First-principles data

At the r2SCAN+rVV10 level, SiO₂ (110) (I4̄2d) on a ScTaO₄ (010) substrate shows a work of separation of 2.80 J/m², a shortest distance across of 1.66 Å and an interface dipole of 2.44 eV.